Calculations on O vacancy in Ba(OH)I [Pnma] (in the growth that favours it most) with r2SCAN+rVV10 with HSE06 band edges yield a ΔH<sub>f</sub> (E<sub>F</sub> = E<sub>VBM</sub> + E<sub>g</sub>/2) of 1.46 eV.

With r2SCAN with HSE06 band edges, we obtain for fluorine incorporated on the sulfur sublattice (F<sub>S</sub>) in RbBS<sub>3</sub> [P2<sub>1</sub>/c, #14] (4e position (0.06, 0.7, 0.87), grown under conditions most conducive to this defect) (remark: further charges may be stable) a ΔH<sub>f</sub> (E<sub>F</sub> = E<sub>VBM</sub> + E<sub>g</sub>/2) of 1.13 eV.

Calculations on lithium at an interstitial site (Li<sub>i</sub>) in enargite-type Cu<sub>3</sub>PSe<sub>4</sub> (Δμ at the growth limit of lowest defect ΔH<sub>f</sub>) with r2SCAN with HSE06 band edges (remark: further charges may be stable) yield a ΔH<sub>f</sub> (E<sub>F</sub> = E<sub>VBM</sub> + E<sub>g</sub>/2) of 1.12 eV.

With r2SCAN with HSE06 band edges, we obtain for zirconium incorporated on the lutetium sublattice (Zr<sub>Lu</sub>) in Lu<sub>2</sub>WO<sub>6</sub> [P2/c, #13] (Wyckoff site 4g, x = 0.3, y = 0.32, z = 0.92, growth conditions minimizing the defect's E<sub>form</sub>) (remark: further charges may be stable) a ΔH<sub>f</sub> (E<sub>F</sub> = E<sub>VBM</sub> + E<sub>g</sub>/2) of -1.23 eV.

Calculations on a magnesium vacancy defect (Vac<sub>Mg</sub>) in Mg<sub>2</sub>AsN<sub>3</sub> [Cmc2<sub>1</sub>, #36] (at the chemical potentials of the host's decomposition phases) with r2SCAN with HSE06 band edges (remark: further charges may be stable) yield a ΔH<sub>f</sub> (E<sub>F</sub> = E<sub>VBM</sub> + E<sub>g</sub>/2) of 4.32 eV.

Calculations on boron incorporated on the tin sublattice (B<sub>Sn</sub>) in Nb<sub>2</sub>NiRuSn<sub>2</sub> [I-42d, #122] (Δμ at the growth limit of lowest defect ΔH<sub>f</sub>) with r2SCAN with HSE06 band edges (remark: further charges may be stable) yield a ΔH<sub>f</sub> (E<sub>F</sub> = E<sub>VBM</sub> + E<sub>g</sub>/2) of 3.89 eV.

Calculations on Ag vacancy in AgCd2GaS4 [I-42m] (in the growth that favours it most) with r2SCAN with HSE06 band edges (remark: further charges may be stable) yield a ΔH<sub>f</sub> (E<sub>F</sub> = E<sub>VBM</sub> + E<sub>g</sub>/2) of 0.45 eV.

Calculations on oxygen incorporated on the phosphorus sublattice (O<sub>P</sub>) in CdP<sub>2</sub> [Pna2<sub>1</sub>, #33] (Wyckoff position 4a at (0.01, 0.73, 0.15), chemical potentials most favourable to the defect) with r2SCAN with HSE06 band edges yield a ΔH<sub>f</sub> (E<sub>F</sub> = E<sub>VBM</sub> + E<sub>g</sub>/2) of 2.35 eV.

With r2SCAN with HSE06 band edges, we obtain for antimony incorporated on the germanium sublattice (Sb<sub>Ge</sub>) in orthorhombic Ru<sub>2</sub>Ge<sub>3</sub> (Wyckoff 8d, x = 0.07, y = 0.22, z = 0.96, optimal growth conditions for forming this defect) a ΔH<sub>f</sub> (E<sub>F</sub> = E<sub>VBM</sub> + E<sub>g</sub>/2) of 0.73 eV.

Calculations on carbon incorporated on the oxygen sublattice (C<sub>O</sub>) in tetragonal BaMoO<sub>4</sub> (Δμ at the growth limit of lowest defect ΔH<sub>f</sub>) with r2SCAN with HSE06 band edges (remark: further charges may be stable) yield a ΔH<sub>f</sub> (E<sub>F</sub> = E<sub>VBM</sub> + E<sub>g</sub>/2) of 3.72 eV.

With r2SCAN+rVV10 with HSE06 band edges, we obtain for interstitial Se in MgZnSe2 [I-42d] (in the growth that favours it most) a ΔH<sub>f</sub> (E<sub>F</sub> = E<sub>VBM</sub> + E<sub>g</sub>/2) of 1.65 eV.